First-principles data

Task: estimate the r2SCAN+U result for Lu2CuPo2O6(SO4)2 (space group P-1, no. 2).
Answer: magnetization M 0.05 μB per atom

Task: estimate the r2SCAN result for a (110)-oriented surface of ZnBr2 (space group I-42d, no. 122) (8.2 Å thin film).
Answer: mean nearest-neighbor separation 2.350 Å, extent of the slab's atomic coordinates along the surface normal 7.100 Å and shortest interatomic distance d_min 2.242 Å